Simulation summary

Calculations on Pd3Al (space group Immm) with HSE06 yield a cell volume V (Z = 2) of 116.5 Å³.

Calculations on AgAuPS3 (space group C2) with r2SCAN+D4 yield a cell volume V of 518.4 Å³, a number of atoms in the cell of 24 and a volume per atom of 21.60 Å³.

With r2SCAN, we obtain for BaSrB2O5 (space group P-1) a unit cell volume of 270.5 Å³ and a number of atoms in the cell of 18.

With PBE, we obtain for potassium tetrafluoroindate (space group I4/mcm) a unit-cell volume (Z = 4) of 362.1 Å³ and a volume per atom of 15.09 Å³.

With r2SCAN, we obtain for MgCdZn3Se5 (space group Imm2) a cell volume V (20 atoms) of 491.3 Å³.

With PET-OMAD-S (machine-learned potential), we obtain for Ca3GeN3 (space group R-3) a volume of the conventional unit cell (hexagonal axes, Z = 6) of 662.1 Å³.

With PBE, we obtain for Sc2AlN3 (space group I4/mmm) a cell volume of 127.6 Å³, a number of formula units Z of 2 and a volume per atom of 10.63 Å³.

Calculations on zirconium diselenide (space group P-3m1) with PBE+D3(BJ) yield a cell volume of 72.95 Å³ and a number of atoms in the cell of 3.

With r2SCAN, we obtain for SrAl(HF2)F4 (space group C2) a unit cell volume of 204.5 Å³ and a number of atoms in the cell of 18.

With r2SCAN, we obtain for bismuth niobate (space group P2_1) a conventional cell volume of 227.2 Å³ and a number of formula units Z of 2.

Calculations on MoSi2-type FeAl2 with PET-OMat-S (machine-learned potential) yield a unit-cell volume (Z = 2) of 76.53 Å³ and a volume per atom of 12.75 Å³.

With BEEF-vdW, we obtain for FrAu3S2 (space group C2/m) a volume of the unit cell of 417.2 Å³ and a number of atoms in the cell of 12.

Calculations on Ga2HfO5 (space group Pnnm) with r2SCAN yield a unit cell volume of 434.6 Å³, a number of atoms in the cell of 32 and a volume per atom of 13.58 Å³.

Calculations on NbSnS2Se2 (space group C2/m) with rev-vdW-DF2 yield a volume of the unit cell of 281.5 Å³, a number of atoms in the cell of 12 and a volume per atom of 23.46 Å³.

With r2SCAN, we obtain for CdZnSe2 (space group P-4m2) a unit cell volume of 102.1 Å³ and a number of formula units Z of 1.

Calculations on Mn2Al3 (space group P4132) with r2SCAN yield a volume of the conventional unit cell of 279.4 Å³ and a number of formula units Z of 4.

With PBEsol, we obtain for Ba4PtP (space group P2/m) a volume of the conventional unit cell (6 atoms) of 273.8 Å³.

Calculations on RuTa2NbO8 (space group Cmmm) with LDA yield a cell volume V (Z = 2) of 270.6 Å³.

Calculations on In2SeS (space group Cm) with PBE+D3(BJ) yield a unit cell volume of 445.5 Å³, a number of atoms in the cell of 16 and a volume per atom of 27.84 Å³.

With optB88-vdW, we obtain for Ti3ReNi2 (space group P4/mmm) a volume of the unit cell (6 atoms) of 84.67 Å³.

Calculations on Cu4AlP2 (space group Cm) with r2SCAN+rVV10 yield a conventional cell volume (Z = 2) of 205.5 Å³.

Calculations on Hf2Te3 (space group R-3) with r2SCAN+rVV10 yield a unit-cell volume (hexagonal axes) of 827.1 Å³ and a number of atoms in the cell of 30.

With PBEsol, we obtain for Bi2CrIrO6 (space group P4mm) a unit cell volume of 122.5 Å³ and a number of atoms in the cell of 10.

With HSE12s, we obtain for Ca2Pt3Zn (space group R-3m) a volume of the unit cell (hexagonal axes) of 333.8 Å³, a number of formula units Z of 3 and a volume per atom of 18.55 Å³.

With r2SCAN, we obtain for K2N2Cl (space group C2/m) a unit cell volume of 234.7 Å³ and a number of atoms in the cell of 10.

Calculations on zinc-blende SiGe with LAK yield a unit-cell volume of 177.2 Å³, a number of formula units Z of 4 and a volume per atom of 22.15 Å³.

Calculations on AuTeSe (space group P2/c) with r2SCAN+rVV10 yield a cell volume of 297.2 Å³ and a number of atoms in the cell of 12.

With HISS, we obtain for selenium (space group Pm-3m) a cell volume (1 atom) of 21.52 Å³.

With r2SCAN, we obtain for TiCr2Mn (space group F-43m) a unit-cell volume (16 atoms) of 212.6 Å³.

Calculations on Ga4SbAs3 (space group P3m1) with PBE+D4 yield a conventional cell volume of 195.4 Å³, a number of formula units Z of 1 and a volume per atom of 24.43 Å³.

Calculations on ScZrCuZn (space group P4mm) with r2SCAN yield a cell volume V (Z = 1) of 71.20 Å³.

Calculations on NbNi2Be2 (space group I4/mmm) with r2SCAN yield a unit cell volume (Z = 2) of 108.5 Å³ and a volume per atom of 10.85 Å³.